According to HSE06 hybrid DFT, Cs2CaCl2IBr in Cmcm has a conventional cell volume of 1130 Å³, a number of atoms in the cell of 28 and a volume per atom of 40.37 Å³.
At the r2SCAN meta-GGA level, MgAlSiN3 in P21 shows a unit cell volume of 126.4 Å³, a number of formula units Z of 2 and a volume per atom of 10.53 Å³.
At the r2SCAN meta-GGA level, La2Cu2AsP in C2/m shows a unit cell volume of 497.3 Å³ and a number of atoms in the cell of 24.
At the PET-OMAD-S (machine-learned potential) level, gallium oxide in R-3 shows a unit cell volume (hexagonal axes) of 306.3 Å³, a number of formula units Z of 6 and a volume per atom of 10.21 Å³.
According to DFT (PBEsol), SnWO5 in I4mm has a volume of the conventional unit cell of 261.7 Å³ and a number of atoms in the cell of 14.
At the r2SCAN meta-GGA level, Cu3SeS2 in Cmc21 shows a conventional cell volume of 434.6 Å³ and a number of formula units Z of 4.
According to r2SCAN meta-GGA, YTa2Si2C in P4/mmm has a cell volume V (6 atoms) of 100.7 Å³.
According to PET-OMAD-S (machine-learned potential), MgAl2Se4 in P-42m has a volume of the conventional unit cell of 173.3 Å³ and a number of formula units Z of 1.
At the r2SCAN meta-GGA level, La3GeTe2 in P-3m1 shows a cell volume V (Z = 1) of 200.6 Å³ and a volume per atom of 33.43 Å³.
At the r2SCAN meta-GGA level, V6PtAl in Pm-3 shows a cell volume V of 109.0 Å³, a number of atoms in the cell of 8 and a volume per atom of 13.63 Å³.
At the DFT (PBEsol) level, Cs2CaCdI6 in P-3m1 shows a conventional cell volume (Z = 1) of 424.4 Å³ and a volume per atom of 42.44 Å³.
According to r2SCAN+rVV10, Ta4Pd in Fmmm has a cell volume (Z = 4) of 345.4 Å³.